Simulation summary

We ran LDA on hexagonal aluminum phosphide (P-6m2) and found that its volume of the conventional unit cell is 32.34 Å³, its number of atoms in the cell is 2 and its volume per atom is 16.17 Å³.
We ran r2SCAN on tetragonal CsPb(BF4)Cl2 (P-4m2) and found that its volume of the conventional unit cell is 199.4 Å³ and its number of formula units Z is 1.
We ran optB88-vdW on trigonal Ga3Al3Te2SeS3 (P31m) and found that its volume of the conventional unit cell is 308.0 Å³ and its number of formula units Z is 1.
When cubic MnPd2Pb (Fm-3m) is calculated with AM05, the volume of the conventional unit cell is 264.1 Å³, the number of formula units Z is 4 and the volume per atom is 16.50 Å³.
When monoclinic Ba2SrNpO6 (P21/c) is calculated with r2SCAN, the volume of the conventional unit cell (20 atoms) is 344.4 Å³.
When hexagonal tungsten trioxide (P6/mmm) is calculated with LDA, the volume of the conventional unit cell is 176.6 Å³ and the number of atoms in the cell is 12.
When FeSi-type RhSn is calculated with PBEsol, the volume of the conventional unit cell is 135.0 Å³ and the number of atoms in the cell is 8.
When CsVMoCl6 (P3m1) is calculated with r2SCAN+rVV10, the volume of the conventional unit cell (9 atoms) is 262.7 Å³.
When Mg2HgSn2S5 (I4/mmm) is calculated with PBE, the volume of the conventional unit cell (Z = 2) is 434.9 Å³.
When L12 HfIr3 is calculated with r2SCAN, the volume of the conventional unit cell (Z = 1) is 61.26 Å³.
When orthorhombic YPtZn (Pnma) is calculated with r2SCAN, the volume of the conventional unit cell (12 atoms) is 232.4 Å³ and the volume per atom is 19.37 Å³.
We ran r2SCAN on tetragonal HfTiTa2Re4 (P4/mmm) and found that its volume of the conventional unit cell is 129.4 Å³, its number of formula units Z is 1 and its volume per atom is 16.18 Å³.
We ran HSE06 on hexagonal Hf4Si2GeZn (P-6m2) and found that its volume of the conventional unit cell (8 atoms) is 158.9 Å³ and its volume per atom is 19.86 Å³.
We ran PET-OMat-S (machine-learned potential) on monoclinic Sc6As2PSe3 (C2/m) and found that its volume of the conventional unit cell (24 atoms) is 485.5 Å³.
When CuClI (P-1) is calculated with r2SCAN+D3(BJ), the volume of the conventional unit cell is 154.3 Å³ and the number of atoms in the cell is 6.
When orthorhombic LiScTe2 (Pnnm) is calculated with PET-OMAD-S (machine-learned potential), the volume of the conventional unit cell (Z = 2) is 197.3 Å³.
We ran MS2 on tetragonal ordered Hf0.5Zr0.5Se2 (I-4m2) and found that its volume of the conventional unit cell (12 atoms) is 316.2 Å³.
We ran r2SCAN+rVV10 on C5H6Br2S5 (P-1) and found that its volume of the conventional unit cell (36 atoms) is 559.4 Å³.
We ran PBEsol on TaNi (P21/m) and found that its volume of the conventional unit cell (Z = 2) is 55.52 Å³.
We ran r2SCAN on Zr2TiVN4 (P3m1) and found that its volume of the conventional unit cell is 84.37 Å³ and its number of atoms in the cell is 8.
We ran r2SCAN+D3(BJ)-ATM+SOC on trigonal Ga4Te2SeS (P3m1) and found that its volume of the conventional unit cell (8 atoms) is 215.2 Å³ and its volume per atom is 26.90 Å³.
We ran LDA on monoclinic BiSc6InN8 (C2/m) and found that its volume of the conventional unit cell (32 atoms) is 375.2 Å³.
When monoclinic PdNi2AgIn6 (Pm) is calculated with PBEsol, the volume of the conventional unit cell is 189.9 Å³ and the number of formula units Z is 1.
When monoclinic chromium tetraphosphide (C2/c) is calculated with SCAN, the volume of the conventional unit cell is 318.2 Å³ and the number of formula units Z is 4.
When Mg4ZnSe5 (R3m) is calculated with PBEsol, the volume of the conventional unit cell (hexagonal axes, 30 atoms) is 760.8 Å³.
We ran PBEsol on orthorhombic Y2PtGa (Amm2) and found that its volume of the conventional unit cell is 176.8 Å³, its number of formula units Z is 2 and its volume per atom is 22.10 Å³.
We ran PET-OMAD-S (machine-learned potential) on AlMoN2 (R-3m) and found that its volume of the conventional unit cell (hexagonal axes, 12 atoms) is 107.7 Å³.
We ran rev-vdW-DF2 on PbSnCl4 (C2/m) and found that its volume of the conventional unit cell is 355.7 Å³ and its number of formula units Z is 2.
We ran r2SCAN on hexagonal NaGaGeAs2 (P63mc) and found that its volume of the conventional unit cell (Z = 2) is 231.1 Å³.
When orthorhombic Mo3Ge4Si2 (Pnma) is calculated with r2SCAN, the volume of the conventional unit cell (36 atoms) is 545.4 Å³ and the volume per atom is 15.15 Å³.
When monoclinic Mg4ZnHg3Se2Te6 (Cm) is calculated with MACE-MPA-0 (machine-learned potential), the volume of the conventional unit cell (32 atoms) is 1062 Å³.
When scheelite-type barium molybdate (I41/a) is calculated with PBE, the volume of the conventional unit cell (24 atoms) is 414.2 Å³.